DFT results

Na2AuP (Cmcm); HSE06; computed least direct gap: 0.81 eV; density: 5.24 g/cm³